{"compound": "SnTi₃O₈", "space_group": "Immm", "system": "(011) face, terminated by 2 O, with 2 Ti beneath, from the bulk band edges", "method": "r2SCAN", "surface ionization potential (IP) [eV]": 7.8}
{"compound": "BeZn₃S₄", "space_group": "P4̄3m", "system": "(110) face, S-terminated, with 2 Zn beneath, from the bulk band edges", "method": "r2SCAN", "surface ionization potential (IP) [eV]": 6.4}
{"compound": "MgCd2S3", "space_group": "Immm", "system": "(001) surface, 11.3 Å film", "method": "r2SCAN+rVV10", "surface ionization potential (IP) [eV]": 5.6}
{"compound": "rock-salt lead(II) telluride", "system": "(110) face, thickness t = 13.7 Å", "method": "PBE0@PBE", "surface ionization potential (IP) [eV]": 5.4, "expt.": "PbTe (Fm-3m): surface ionisation energy = 5 eV (sum of gap and electron affinity)"}
{"compound": "cristobalite-type boron phosphate", "space_group": "I4̄", "system": "(112) face, terminated by half a plane of O, with BP beneath, from the bulk band edges", "method": "HSE06", "surface ionization potential (IP) [eV]": 12.3}
{"compound": "NaLuP2S6", "space_group": "P-1", "system": "(011) surface, ending in S over Na, from the bulk band edges", "method": "HSE06", "surface ionization potential (IP) [eV]": 6.5}
{"compound": "AgSn2(PO4)3", "space_group": "R-3c", "system": "(01-12) surface, ending in half a plane of AgO2 over PO2, from the bulk band edges", "method": "r2SCAN", "surface ionization potential (IP) [eV]": 7.9}
{"compound": "RbLi6TaO6", "space_group": "R-3m", "system": "(10-11) surface", "method": "r2SCAN+rVV10", "surface ionization potential (IP) [eV]": 3.7}
{"compound": "Mg₂Te₃O₈", "space_group": "C2/c", "system": "(110) face", "method": "r2SCAN", "surface ionization potential (IP) [eV]": 6.5}
{"compound": "Al₄MnZnSe₈", "space_group": "P4̄", "system": "(001) face, terminated by half a plane of Al, with 2 Se and ZnAl beneath, from the bulk band edges", "method": "HSE06", "surface ionization potential (IP) [eV]": 7.7}
{"compound": "MgAgF₃", "space_group": "R3̄c", "system": "(112̄0) face, terminated by 2 F, with F beneath, from the bulk band edges", "method": "HSE06", "surface ionization potential (IP) [eV]": 8.1}
{"compound": "ordered K₀.₅Na₀.₅C", "space_group": "Pnma", "system": "(010) face, thickness t = 10.9 Å", "method": "r2SCAN+D3(BJ)-ATM", "surface ionization potential (IP) [eV]": 4.9}
{"compound": "Ca₄SiN₄", "space_group": "P2₁/c", "system": "(101̄) face, Si-terminated, with N beneath, from the bulk band edges", "method": "HSE06", "surface ionization potential (IP) [eV]": 4.4}
{"compound": "Ga₂SiSe", "space_group": "I4̄2d", "system": "(110) face, Ga-terminated, with SiSe beneath, from the bulk band edges", "method": "r2SCAN", "surface ionization potential (IP) [eV]": 5.2}
{"compound": "TaTi₂O₂N₃", "space_group": "Cmcm", "system": "(010) face", "method": "r2SCAN", "surface ionization potential (IP) [eV]": 6.3}
{"compound": "ordered GeS₀.₂Se₀.₆Te₀.₂", "space_group": "R3m", "system": "(112̄0) face, thickness t = 5.9 Å", "method": "HISS", "surface ionization potential (IP) [eV]": 5.5}